crystal  symmetry  functional  remark  result
Ag2ZnCl4  I-4  DFT (PBEsol)  -  volume of the conventional unit cell 348.1 Å³; number of formula units Z 2
ordered Mg0.5Zn2.5Hf2  P4/mmm  PET-MAD-S 1.6 (machine-learned potential)  doubtful: it relaxed to a cell whose proportions differ from the given one's by over 8%  volume of the conventional unit cell (10 atoms) 175.7 Å³; volume per atom 17.57 Å³
Sc4Hf2AlInC2  I4/mmm  DFT (PBEsol)  -  unit cell volume 355.1 Å³; number of formula units Z 2
TaCo3  I4/mmm  DFT (PBEsol)  -  cell volume V 94.13 Å³; number of atoms in the cell 8
HfNb3C2N2  Pmmm  r2SCAN meta-GGA  -  unit cell volume (8 atoms) 90.07 Å³; volume per atom 11.26 Å³
Cs4Au6S5  P31m  r2SCAN+rVV10  -  unit cell volume (Z = 1) 472.3 Å³
Mn3PtAs  P-4m2  HSE06 hybrid DFT  -  volume of the unit cell (5 atoms) 104.8 Å³
Cu4Al4Si7P12Se4  P-4  HSE06 hybrid DFT  -  cell volume (Z = 1) 600.8 Å³
NiPd4Al5  P4/mmm  DFT (PBEsol)  -  volume of the conventional unit cell (10 atoms) 136.2 Å³
Sc3InN4  Pmmm  DFT (PBE)  -  conventional cell volume 95.84 Å³; number of formula units Z 1; volume per atom 11.98 Å³
K2CeF6  P-62m  r2SCAN meta-GGA  -  unit cell volume (9 atoms) 136.4 Å³
Pt2RhGa  P4/mmm  r2SCAN meta-GGA  -  cell volume V 58.16 Å³; number of atoms in the cell 4
antiperovskite Mn3InC  Pm-3m  r2SCAN+rVV10  doubtful  unit-cell volume 66.82 Å³; number of atoms in the cell 5
Fe5Ni  P4/mmm  MEAM (force field)  not the ground state; doubtful: it relaxed to a cell whose proportions differ from the given one's by over 8%  unit cell volume (6 atoms) 70.16 Å³
AgSbS3  C2/m  DFT (PBEsol)  -  volume of the conventional unit cell (20 atoms) 464.3 Å³
rock-salt yttrium monoarsenide  -  r2SCAN+rVV10  -  unit cell volume (Z = 4) 195.6 Å³
La3RuAg  Pnma  r2SCAN+rVV10  -  cell volume V (20 atoms) 573.2 Å³
Ba2Pd  I41/amd  DFT (PBEsol)  -  conventional cell volume (12 atoms) 511.3 Å³
ScNbS2Se2  Pm  rev-vdW-DF2  -  volume of the unit cell (6 atoms) 132.2 Å³; volume per atom 22.03 Å³
Sc2ZrSiP2S12  P-1  r2SCAN+rVV10  -  unit cell volume 796.3 Å³; number of atoms in the cell 36
Al3B3Sb4As2  P3m1  PET-OMAD-S (machine-learned potential)  -  unit-cell volume (12 atoms) 256.3 Å³
ordered In0.75Ga0.25Te  I-42m  r2SCAN meta-GGA  -  cell volume 514.7 Å³; number of atoms in the cell 16
Mo2Ag2CuAl3  P4mm  EAM (force field)  -  conventional cell volume (Z = 1) 131.9 Å³; volume per atom 16.48 Å³
monoclinic digallium trisulfide  -  DFT (PBEsol)  -  cell volume 424.6 Å³; number of formula units Z 4
Sn7S2Se5  C2/m  PET-MAD-S 1.6 (machine-learned potential)  -  cell volume V (Z = 2) 746.2 Å³
C10H10Br6IN2P  C2/m  r2SCAN+D4  -  conventional cell volume (60 atoms) 970.2 Å³
UPt4Ag  F-43m  MS1  -  conventional cell volume 406.2 Å³; number of formula units Z 4
B2 LuZn  Pm-3m  MACE-MPA-0 (machine-learned potential)  -  volume of the conventional unit cell 42.41 Å³; number of atoms in the cell 2
Cu2AuBi  F-43m  PET-MAD-S 1.6 (machine-learned potential)  -  unit-cell volume 286.6 Å³; number of atoms in the cell 16
RuCuAl  F-43m  rSCAN  -  conventional cell volume (Z = 4) 178.3 Å³
NbCuZn2  P4/mmm  DFT-LDA  -  unit cell volume (4 atoms) 53.68 Å³
Ta3Mn3N  I41md  r2SCAN meta-GGA  -  unit cell volume (Z = 8) 767.2 Å³